Computed values

BrCrTe (R3m)
functional: r²SCAN+rVV10
conventional cell volume (hexagonal axes, Z = 3): 240.9 Å³

Sb6SeTe2 (P-3m1)
functional: r²SCAN+rVV10
conventional cell volume: 298.4 Å³
number of atoms in the cell: 9

Cd2NpO6Pd (C2/m)
functional: r²SCAN+U
conventional cell volume (Z = 2): 277.8 Å³

AgAuRuV (Pmmm)
functional: DFT (PBEsol)
conventional cell volume (Z = 1): 59.64 Å³